Simulation summary

Calculations on NbSiSb (P4/nmm, no. 129) (element: Sb) with PBEsol, harmonic yield an ω_upper/ω_lower for the first phonon band gap (PBEsol, 1 if none) of 1, a phonon zero-point energy (ZPE) with the PBEsol functional of 41.5 meV atom⁻¹, a S_vib (298 K, PBEsol) of 79.5 J/(mol K), an average Sb vibrational frequency (PBEsol) of 149 cm-1, a PBEsol ⟨F⟩ of Sb of 173 N/m and a single-axis r.m.s. vibration amplitude of antimony at 0 K calculated with the PBEsol functional of 0.0321 angstrom. Experiment gives ZnO (P63mc) a linear thermal expansion coefficient of 4 10⁻⁶/K (hexagonal, single crystal, whisker), a Grüneisen parameter of 0.81, a heat capacity of 40.25 J/(mol K) (zincite, 298 K) and a standard entropy of 43.9 J/(mol K) (wurtzite). With DFT (PBEsol), we obtain for ZnO a lowest optical phonon frequency at Γ (imaginary shown as negative) of 94.65 cm-1, an orientation-averaged linear thermal expansion coefficient α_L(300 K) of 3.501 ppm/°C, a Gruneisen gamma at 300 K of 0.539, a molar heat capacity at constant pressure and 300 K of 40.32 J/(mol K) and an entropy (298.15 K) of 45.24 J/(mol K).